DFT results

Task: estimate the r²SCAN+rVV10 result for Li$_2$C$_2$O$_4$·10H$_2$O (P$\bar{1}$).
Answer: rigidity modulus 10 GPa and Young's modulus E 26 GPa

Q: What does r²SCAN give for Ni$_4$Ir$_3$ (I4/mmm)?
A: The rigidity modulus is 135 GPa, the Young's modulus E is 345 GPa, the Poisson's ratio (μ) is 0.28, the ρ is 15.6 g/cm3, the bulk modulus −V(∂P/∂V) is 254 GPa and the universal anisotropy index A^U is 0.64.

Task: estimate the r²SCAN result for Pd$_4$Cu (I4/mmm).
Answer: rigidity modulus 51 GPa

Q: What does r²SCAN give for Mn4Co8AlSi3 (Pm-3m)?
A: The rigidity modulus is 130 GPa and the Young's modulus E is 327 GPa.

Task: estimate the r²SCAN result for Zr$_3$Rh$_2$Pd (P4/mmm).
Answer: rigidity modulus 22.7 GPa, Young's modulus E 65.1 GPa, Poisson's ratio (μ) 0.43, ρ 9.02 g/cm3, bulk modulus −V(∂P/∂V) 164 GPa and universal anisotropy index A^U 3.4

Task: estimate the r²SCAN result for Ni$_8$Rh (I4/mmm).
Answer: rigidity modulus 108 GPa, Young's modulus E 280 GPa, Poisson's ratio (μ) 0.29, ρ 9.63 g/cm3, bulk modulus −V(∂P/∂V) 222 GPa and universal anisotropy index A^U 0.71

Q: What does r²SCAN give for Sr4MnN4 (Pnma)?
A: The rigidity modulus is 30.6 GPa, the Young's modulus E is 77.6 GPa, the Poisson's ratio (μ) is 0.27, the ρ is 4.38 g/cm3, the bulk modulus −V(∂P/∂V) is 52.8 GPa and the universal anisotropy index A^U is 0.43.

Q: What does r²SCAN give for PtGaS (P21)?
A: The rigidity modulus is 65.7 GPa, the Young's modulus E is 168 GPa, the Poisson's ratio (μ) is 0.28, the ρ is 9.49 g/cm3, the bulk modulus −V(∂P/∂V) is 126 GPa and the universal anisotropy index A^U is 0.32.

Task: estimate the r²SCAN result for YNi$_3$Si (P4mm).
Answer: rigidity modulus 62.2 GPa, Young's modulus E 163 GPa, Poisson's ratio (μ) 0.31, ρ 6.74 g/cm3, bulk modulus −V(∂P/∂V) 144 GPa and universal anisotropy index A^U 0.51

Task: estimate the PBEsol result for FeCoAl2 (P4/mmm).
Answer: rigidity modulus 121 GPa and Young's modulus E 299 GPa

Task: estimate the r²SCAN+rVV10 result for BaAc3SbTe3 (P4/mmm).
Answer: rigidity modulus 25 GPa and Young's modulus E 65 GPa

Q: What does r²SCAN give for ScPt$_2$Sn (Cmcm)?
A: The rigidity modulus is 47.4 GPa, the Young's modulus E is 128 GPa, the Poisson's ratio (μ) is 0.35, the ρ is 12.4 g/cm3, the bulk modulus −V(∂P/∂V) is 138 GPa and the universal anisotropy index A^U is 1.0.

Task: estimate the r²SCAN result for TiFe$_6$Ge$_6$ (P6/mmm).
Answer: rigidity modulus 89.5 GPa, Young's modulus E 222 GPa, Poisson's ratio (μ) 0.24, ρ 7.70 g/cm3, bulk modulus −V(∂P/∂V) 142 GPa and universal anisotropy index A^U 0.15

Task: estimate the r²SCAN result for MgWO$_3$ (P$\bar{1}$).
Answer: rigidity modulus 91.1 GPa and Young's modulus E 235 GPa

Task: estimate the r²SCAN result for Ti$_3$Pd$_4$Zn$_4$ (C2/m).
Answer: rigidity modulus 42 GPa and Young's modulus E 115 GPa

Q: What does r²SCAN give for Y$_6$SnSe$_2$S$_3$ (C2/m)?
A: The rigidity modulus is 48.4 GPa, the Young's modulus E is 121 GPa, the Poisson's ratio (μ) is 0.25, the ρ is 5.32 g/cm3, the bulk modulus −V(∂P/∂V) is 82.3 GPa and the universal anisotropy index A^U is 1.2.